First-principles data

Compound; Symmetry; Theory; Result
ZrIr4Sn6; I-42m; r2SCAN; "conventional cell volume 465.6 Å³; number of atoms in the cell 22; volume per atom 21.16 Å³"
magnesium metastannate; C2/m, No. 12; r2SCAN; "conventional cell volume (20 atoms) 235.8 Å³; volume per atom 11.79 Å³"
Mg2AuZn3; P63/mmc, No. 194; r2SCAN; cell volume V (12 atoms) 197.8 Å³
Li3V2O5; C2/m, No. 12; r2SCAN+U; unit-cell volume (Z = 4) 348.4 Å³
HfPd4AuZn2; R-3m, No. 166; PBE; "volume of the conventional unit cell (hexagonal axes) 386.8 Å³; number of formula units Z 3"
EuAuP; I-4m2, No. 119; HSE06; "conventional cell volume (Z = 4) 273.9 Å³; volume per atom 22.82 Å³"
Sc2Rh5Sb; Pbam, No. 55; r2SCAN; "cell volume 249.0 Å³; number of formula units Z 2; volume per atom 15.56 Å³"
Sc3CuIn2Al3; P-62m; PET-OMAD-S (machine-learned potential); "unit cell volume 169.3 Å³; number of formula units Z 1"